First-principles data

MACE-MPA-0 (machine-learned potential) gives OZr2 (No. 58) (remark: doubtful: it relaxed to a cell whose proportions differ from the given one's by over 8%) a cell volume (Z = 2) of 98.82 Å³.